DFT results

Formula, Symmetry, Method, Result
TaW3Se8, Imm2, r2SCAN+rVV10, unit cell volume (24 atoms) 504.1 Å³
Pb5Sb2OTe, P4/mmm, HSE06, unit cell volume 271.7 Å³; number of formula units Z 1
RhSn2, Fm-3m, LDA, unit cell volume (12 atoms) 247.0 Å³
Na2HfF6, Immm, r2SCAN, unit cell volume 221.4 Å³; number of formula units Z 2